Simulation summary

monoclinic BaPt4As6 (space group C2/c) | HSE06 + SOC | intrinsic conductivity per unit relaxation time (σ/τ) along the best-conducting principal axis at room temperature: 1.1e-05 ×10¹⁸ per Ω m s | intrinsic conductivity per unit relaxation time (σ/τ) along the best-conducting principal axis at T = 600 K: 0.016 ×10¹⁸ per Ω m s | intrinsic conductivity per unit relaxation time (σ/τ) along the best-conducting principal axis at T = 900 K: 0.24 ×10¹⁸ per Ω m s | electrical conductivity divided by relaxation time (undoped, second-best conducting axis, 300 K): 7.8e-06 ×10¹⁸ per Ω m s | electrical conductivity divided by relaxation time (undoped, second-best conducting axis, 600 K): 0.012 ×10¹⁸ per Ω m s | electrical conductivity divided by relaxation time (undoped, second-best conducting axis, 900 K): 0.17 ×10¹⁸ per Ω m s
monoclinic Ag2CdSiTeSe3 (space group Cm) | HSE06 + SOC | intrinsic conductivity per unit relaxation time (σ/τ) along the best-conducting principal axis at T = 900 K: 0.0060 ×10¹⁸ per Ω m s | electrical conductivity divided by relaxation time (undoped, second-best conducting axis, 900 K): 0.0043 ×10¹⁸ per Ω m s | undoped electrical conductivity over relaxation time along the third principal axis at 900 K: 0.0040 ×10¹⁸ per Ω m s
BiAsSe3 (space group R3m) | r2SCAN + SOC (remark: The undoped crystal's own electrons and holes change the coefficient by 10 μV/K or more up to 10¹⁹ per cm³ at 600 K and up to 10²⁰ at 900 K, and the second set's often at heavier doping and lower temperature too. Those values, of which some even have their sign reversed, hang on the gap, and on giving electrons and holes the same relaxation time. r2SCAN usually makes a gap too narrow. HSE06 gives these bands a gap of 0.46 eV) | intrinsic electrical conductivity divided by the relaxation time at room temperature: 0.0026 ×10¹⁸ per Ω m s | intrinsic electrical conductivity divided by the relaxation time at 600 K: 0.20 ×10¹⁸ per Ω m s | intrinsic electrical conductivity divided by the relaxation time at 900 K: 1.1 ×10¹⁸ per Ω m s
Ag2TeSe2S (space group Cc) | HSE06 + SOC | intrinsic conductivity per unit relaxation time (σ/τ) along the best-conducting principal axis at T = 600 K: 6.5e-05 ×10¹⁸ per Ω m s | intrinsic conductivity per unit relaxation time (σ/τ) along the best-conducting principal axis at T = 900 K: 0.0067 ×10¹⁸ per Ω m s | electrical conductivity divided by relaxation time (undoped, second-best conducting axis, 600 K): 4.4e-05 ×10¹⁸ per Ω m s | electrical conductivity divided by relaxation time (undoped, second-best conducting axis, 900 K): 0.0050 ×10¹⁸ per Ω m s | undoped electrical conductivity over relaxation time along the third principal axis at 600 K: 2.2e-05 ×10¹⁸ per Ω m s | undoped electrical conductivity over relaxation time along the third principal axis at 900 K: 0.0026 ×10¹⁸ per Ω m s
tetragonal barium tritelluride (space group P-42_1m) | r2SCAN + SOC (remark: The undoped crystal's own electrons and holes change the coefficient by 10 μV/K or more up to 10¹⁹ per cm³ at 900 K, and the second set's often at heavier doping and lower temperature too. Those values hang on the gap, and on giving electrons and holes the same relaxation time. r2SCAN usually makes a gap too narrow. HSE06 gives these bands a gap of 1.38 eV) | undoped electrical conductivity over relaxation time along the a axis at 600 K: 0.00071 ×10¹⁸ per Ω m s | undoped electrical conductivity over relaxation time along the a axis at 900 K: 0.031 ×10¹⁸ per Ω m s | intrinsic c-axis conductivity per unit relaxation time (σc/τ) at T = 600 K: 0.00049 ×10¹⁸ per Ω m s | intrinsic c-axis conductivity per unit relaxation time (σc/τ) at T = 900 K: 0.026 ×10¹⁸ per Ω m s
monoclinic As2Se2S (space group C2/m) | r2SCAN + SOC (remark: The undoped crystal's own electrons and holes change the coefficient by 10 μV/K or more up to 10¹⁹ per cm³ at 900 K, and the second set's often at heavier doping and lower temperature too. Those values hang on the gap, and on giving electrons and holes the same relaxation time. r2SCAN usually makes a gap too narrow. HSE06 gives these bands a gap of 1.18 eV) | intrinsic conductivity per unit relaxation time (σ/τ) along the best-conducting principal axis at T = 600 K: 0.0033 ×10¹⁸ per Ω m s | intrinsic conductivity per unit relaxation time (σ/τ) along the best-conducting principal axis at T = 900 K: 0.11 ×10¹⁸ per Ω m s | electrical conductivity divided by relaxation time (undoped, second-best conducting axis, 600 K): 0.0017 ×10¹⁸ per Ω m s | electrical conductivity divided by relaxation time (undoped, second-best conducting axis, 900 K): 0.047 ×10¹⁸ per Ω m s | undoped electrical conductivity over relaxation time along the third principal axis at 600 K: 0.00037 ×10¹⁸ per Ω m s | undoped electrical conductivity over relaxation time along the third principal axis at 900 K: 0.011 ×10¹⁸ per Ω m s
rhombohedral ordered BaZr0.5Ti0.5S3 (space group R-3m) | HSE06 + SOC | intrinsic electrical conductivity divided by the relaxation time at 600 K: 0.0061 ×10¹⁸ per Ω m s | intrinsic electrical conductivity divided by the relaxation time at 900 K: 0.097 ×10¹⁸ per Ω m s
In2GeTe (space group I-42d) | HSE06 + SOC | undoped electrical conductivity over relaxation time along the a axis at room temperature: 0.00067 ×10¹⁸ per Ω m s | undoped electrical conductivity over relaxation time along the a axis at 600 K: 0.070 ×10¹⁸ per Ω m s | undoped electrical conductivity over relaxation time along the a axis at 900 K: 0.40 ×10¹⁸ per Ω m s | intrinsic c-axis conductivity per unit relaxation time (σc/τ) at room temperature: 0.00057 ×10¹⁸ per Ω m s | intrinsic c-axis conductivity per unit relaxation time (σc/τ) at T = 600 K: 0.061 ×10¹⁸ per Ω m s | intrinsic c-axis conductivity per unit relaxation time (σc/τ) at T = 900 K: 0.35 ×10¹⁸ per Ω m s
tetragonal BaRh2Ge2 (space group I4/mmm) | r2SCAN + SOC (remark: The undoped crystal's own electrons and holes change the coefficient by 10 μV/K or more up to 10²¹ per cm³ at 300 K, up to 10²¹ at 600 K and up to 10²¹ at 900 K, and the second set's often at heavier doping and lower temperature too. Those values, of which some even have their sign reversed, hang on the overlap, and on giving electrons and holes the same relaxation time. HSE06 gives these bands no gap) | undoped electrical conductivity over relaxation time along the a axis at room temperature: 150 ×10¹⁸ per Ω m s | undoped electrical conductivity over relaxation time along the a axis at 600 K: 150 ×10¹⁸ per Ω m s | undoped electrical conductivity over relaxation time along the a axis at 900 K: 160 ×10¹⁸ per Ω m s | intrinsic c-axis conductivity per unit relaxation time (σc/τ) at room temperature: 310 ×10¹⁸ per Ω m s | intrinsic c-axis conductivity per unit relaxation time (σc/τ) at T = 600 K: 310 ×10¹⁸ per Ω m s | intrinsic c-axis conductivity per unit relaxation time (σc/τ) at T = 900 K: 310 ×10¹⁸ per Ω m s
monoclinic AgVOF4 (space group P2_1/c) | r2SCAN + SOC (remark: The holes are so heavy that they may hop rather than move in bands, which the calculation assumes) | intrinsic electrical conductivity divided by the relaxation time at 900 K: 0.00013 ×10¹⁸ per Ω m s
orthorhombic stannous sulfide (space group Cmc2_1) | r2SCAN + SOC | intrinsic electrical conductivity divided by the relaxation time at 600 K: 0.00012 ×10¹⁸ per Ω m s | intrinsic electrical conductivity divided by the relaxation time at 900 K: 0.0085 ×10¹⁸ per Ω m s
tetragonal BaCaSi (space group P4/nmm) | r2SCAN + SOC (remark: The undoped crystal's own electrons and holes change the coefficient by 10 μV/K or more up to 10¹⁸ per cm³ at 300 K, up to 10²⁰ at 600 K and up to 10²⁰ at 900 K, and the second set's often at heavier doping and lower temperature too. Those values, of which some even have their sign reversed, hang on the gap, and on giving electrons and holes the same relaxation time. r2SCAN usually makes a gap too narrow. HSE06 gives these bands a gap of 0.44 eV) | intrinsic electrical conductivity divided by the relaxation time at room temperature: 0.040 ×10¹⁸ per Ω m s | intrinsic electrical conductivity divided by the relaxation time at 600 K: 0.69 ×10¹⁸ per Ω m s | intrinsic electrical conductivity divided by the relaxation time at 900 K: 2.2 ×10¹⁸ per Ω m s
orthorhombic CuScHfS4 (space group Imma) | r2SCAN + SOC (remark: The undoped crystal's own electrons and holes change the coefficient by 10 μV/K or more up to 10¹⁸ per cm³ at 300 K, up to 10¹⁹ at 600 K and up to 10²⁰ at 900 K, and the second set's often at heavier doping and lower temperature too. Those values, of which some even have their sign reversed, hang on the gap, and on giving electrons and holes the same relaxation time. r2SCAN usually makes a gap too narrow. HSE06 gives these bands a gap of 0.89 eV) | intrinsic electrical conductivity divided by the relaxation time at room temperature: 0.034 ×10¹⁸ per Ω m s | intrinsic electrical conductivity divided by the relaxation time at 600 K: 0.56 ×10¹⁸ per Ω m s | intrinsic electrical conductivity divided by the relaxation time at 900 K: 1.8 ×10¹⁸ per Ω m s
monoclinic BiRe2O6 (space group C2/c) | r2SCAN + SOC (remark: The undoped crystal's own electrons and holes change the coefficient by 10 μV/K or more up to 10²¹ per cm³ at 300 K, up to 10²¹ at 600 K and up to 10²¹ at 900 K, and the second set's often at heavier doping and lower temperature too. Those values, of which some even have their sign reversed, hang on the overlap, and on giving electrons and holes the same relaxation time. r2SCAN can close a real gap. HSE06 gives these bands no gap) | intrinsic conductivity per unit relaxation time (σ/τ) along the best-conducting principal axis at room temperature: 130 ×10¹⁸ per Ω m s | intrinsic conductivity per unit relaxation time (σ/τ) along the best-conducting principal axis at T = 600 K: 120 ×10¹⁸ per Ω m s | intrinsic conductivity per unit relaxation time (σ/τ) along the best-conducting principal axis at T = 900 K: 110 ×10¹⁸ per Ω m s | electrical conductivity divided by relaxation time (undoped, second-best conducting axis, 300 K): 120 ×10¹⁸ per Ω m s | electrical conductivity divided by relaxation time (undoped, second-best conducting axis, 600 K): 120 ×10¹⁸ per Ω m s | electrical conductivity divided by relaxation time (undoped, second-best conducting axis, 900 K): 110 ×10¹⁸ per Ω m s
monoclinic Ba6Ge2NF (space group P2_1/c) | r2SCAN + SOC (remark: The undoped crystal's own electrons and holes change the coefficient by 10 μV/K or more up to 10¹⁸ per cm³ at 600 K and up to 10¹⁹ at 900 K, and the second set's often at heavier doping and lower temperature too. Those values hang on the gap, and on giving electrons and holes the same relaxation time. r2SCAN usually makes a gap too narrow. HSE06 gives these bands a gap of 0.78 eV) | intrinsic conductivity per unit relaxation time (σ/τ) along the best-conducting principal axis at room temperature: 2.5e-05 ×10¹⁸ per Ω m s | intrinsic conductivity per unit relaxation time (σ/τ) along the best-conducting principal axis at T = 600 K: 0.025 ×10¹⁸ per Ω m s | intrinsic conductivity per unit relaxation time (σ/τ) along the best-conducting principal axis at T = 900 K: 0.29 ×10¹⁸ per Ω m s | electrical conductivity divided by relaxation time (undoped, second-best conducting axis, 300 K): 1.7e-05 ×10¹⁸ per Ω m s | electrical conductivity divided by relaxation time (undoped, second-best conducting axis, 600 K): 0.020 ×10¹⁸ per Ω m s | electrical conductivity divided by relaxation time (undoped, second-best conducting axis, 900 K): 0.27 ×10¹⁸ per Ω m s
tetragonal Ag2ZnSiTe4 (space group I-4) | HSE06 + SOC | intrinsic electrical conductivity divided by the relaxation time at 900 K: 0.00078 ×10¹⁸ per Ω m s